## Hf₄VZn₃ in P4/mmm
DFT (r2SCAN) results
hull distance: 0.0 meV/atom
atomization energy per atom: 4.52 eV/atom
DOS at E_F: 0.30 per eV per atom
band-structure Sommerfeld coefficient γ_band: 5.76 mJ/(mol K²)
ρ_calc: 11.11 g/cm^3
formation energy E_f calculated with spin–orbit coupling (SOC): -0.205 eV/atom

## TiWC2 in R-3m
DFT (r2SCAN) results
hull distance: 110 meV/atom
atomization energy per atom: 7.47 eV/atom
DOS at E_F: 0.29 per eV per atom
band-structure Sommerfeld coefficient γ_band: 2.68 mJ/(mol K²)
ρ_calc: 10.42 g/cm^3
formation energy E_f calculated with spin–orbit coupling (SOC): -0.484 eV/atom